Compound & Symmetry & Method & DOS(E$_F$) [per eV per atom] \\
\hline
ordered LaGe$_{1.5}$Si$_{0.5}$ & Imm2 & r²SCAN & 0.43 \\
La$_3$Ga$_3$Al$_2$ & Cmcm & r²SCAN & 0.40 \\
ScTa$_2$NbC$_4$ & P2/m & r²SCAN & 0.27 \\
LaAg$_3$Al$_2$ & Cmcm & r²SCAN & 0.43 \\
TaV2Pd8 & C2/m & r²SCAN & 0.74 \\
Gd$_4$RuCd & F-43m & r²SCAN & 0.71 \\
NiCuIn$_3$ & Imma & r²SCAN & 0.30 \\
CsRb6KO & P1 & r²SCAN & 0.63 \\